Task: estimate the PBEsol+DMFT result for AlTiO3 (space group R-3, no. 148) (biaxially strained by +0.5% in the (0001) plane).
Answer: electronic specific heat coefficient 24.595 mJ/(mol K²)

Task: estimate the PBEsol+DMFT result for Cu2HfZr2S8 (space group C2/m).
Answer: electronic specific heat coefficient 16.11 mJ/(mol K²)

Q: What does PBEsol+DMFT give for the (110) surface of Ru2Co2CuAl5 (space group P4/mmm) (4.2 Å film)?
A: The electronic specific heat coefficient is 40.32 mJ/(mol K²).

Task: estimate the PBEsol+DMFT result for ScPdCu3Ni (space group R3m).
Answer: electronic specific heat coefficient 5.604 mJ/(mol K²)

Task: estimate the PBEsol+DMFT result for 2H-vanadium(IV) telluride (VTe2).
Answer: electronic specific heat coefficient 21.213 mJ/(mol K²)

Task: estimate the PBEsol+DMFT result for Ni2Pt (space group C2/m, no. 12).
Answer: electronic specific heat coefficient 31.47 mJ/(mol K²)

Q: What does PBEsol+DMFT give for Sn6Co4Ca (space group I-42m, no. 121)?
A: The electronic specific heat coefficient is 16.21 mJ/(mol K²).

Q: What does PBEsol+DMFT give for VRu2Ta2N5 (space group P-6m2, no. 187)?
A: The electronic specific heat coefficient is 27.60 mJ/(mol K²).

Q: What does PBEsol+DMFT give for PdTa3 (space group Pm-3n, no. 223)?
A: The electronic specific heat coefficient is 8.196 mJ/(mol K²).

Q: What does PBEsol+DMFT give for NbPt2 (space group Immm)?
A: The electronic specific heat coefficient is 3.978 mJ/(mol K²).

Task: estimate the PBEsol+DMFT result for RhCo3Ni2 (space group Pm).
Answer: electronic specific heat coefficient 117.96 mJ/(mol K²)

Task: estimate the PBEsol+DMFT result for WVS2Te2 (space group P-6m2, no. 187).
Answer: electronic specific heat coefficient 20.394 mJ/(mol K²)

Task: estimate the PBEsol+DMFT result for the (110) PdRhY2 surface (space group Fm-3m, no. 225) (4.8 Å thick film).
Answer: electronic specific heat coefficient 5.848 mJ/(mol K²)

Q: What does PBEsol+DMFT give for the (10-10) Al4RhIr2Ca surface (space group R-3m, no. 166) (4.9 Å thick film)?
A: The electronic specific heat coefficient is 9.128 mJ/(mol K²).

Q: What does PBEsol+DMFT give for Ti2Al (space group P63/mmc)?
A: The electronic specific heat coefficient is 9.759 mJ/(mol K²).

Q: What does PBEsol+DMFT give for CrRh2 (space group P-62m)?
A: The electronic specific heat coefficient is 11.547 mJ/(mol K²).